DFT results

At the HSE06 level, monoclinic Zn2CaSrAs3 (C2/m, No. 12) shows a calculated band gap of 0.83 eV.